{"compound": "KLi2As", "space_group": "R-3m", "method": "DFT (PBEsol)", "hole eff. mass (directional harmonic avg.) [m_0]": 0.306, "Hill shear modulus [GPa]": 15.80, "E_Hill [GPa]": 37.85, "elastic stiffness c11 [GPa]": 77.57, "elastic stiffness c12 [GPa]": 10.96}
{"compound": "Ta2Nb2V7Ge", "space_group": "P3m1", "method": "r2SCAN meta-GGA", "calculated density [g/cm3]": 9.02, "signed distance to the hull of all other phases (positive above) [meV atom⁻¹]": 20, "cohesive energy of the solid [eV atom⁻¹]": 5.65, "density of states at the Fermi level [per eV per atom]": 0.85}
{"compound": "triclinic C₁₈H₁₀Cl₂O₂S₂", "space_group": "No. 2", "system": "3 GPa", "method": "HSE06+D3", "longest center-to-vertex distance in the O coordination polyhedron [Å]": 1.224, "volumetric strain [%]": -14.82}
{"compound": "beta-NaFeO2-type lithium gallium disulfide", "system": "(010) surface plane", "method": "r2SCAN meta-GGA", "γ_surf [J/m²]": 0.5}
{"compound": "Nb2MoAl", "space_group": "P4/mmm", "method": "r2SCAN meta-GGA", "V/N [A^3/atom]": 17}
{"compound": "MgFe2SbO6", "space_group": "P1", "method": "r2SCAN+U", "V/N [A^3/atom]": 11}
{"compound": "tetragonal intermetallic CaAuIn₆", "space_group": "No. 123", "method": "r2SCAN meta-GGA", "calculated band gap [eV]": 0.0}
{"compound": "CrVO4", "space_group": "Cc", "system": "transition: Curie", "method": "r2SCAN+U fit to orders", "MFA Curie temperature from a fit to different magnetic orderings [K]": 93, "Curie-Weiss temperature from energy mapping [K]": 93, "magnon bandwidth from energy mapping [meV]": 29, "Dsw (energy-mapping method) [meV Å²]": 41}